Computed values

compound, space group, method, remark, result
HfRh2Pt, P4/mmm, HSE06, -, unit cell volume (Z = 1) 60.73 Å³; volume per atom 15.18 Å³
Co8MoNb2Ta, P3m1, PBEsol, doubtful, cell volume 145.1 Å³; number of atoms in the cell 12
PSc2Se, P4/mmm, MACE-MPA-0 (machine-learned potential), -, unit cell volume 77.29 Å³; number of formula units Z 1
AcAlSi, P-6m2, r2SCAN, -, conventional cell volume (3 atoms) 75.51 Å³
ZrMoP2, Imm2, PET-OMAD-S (machine-learned potential), -, cell volume (Z = 2) 127.6 Å³
InLiS2, P-4m2, LDA, -, volume of the unit cell (Z = 1) 85.53 Å³
Ca5Mg2Al, Pbam, r2SCAN, -, unit cell volume 522.2 Å³; number of atoms in the cell 16
VIr5, Cmmm, PBEsol, -, cell volume 165.5 Å³; number of atoms in the cell 12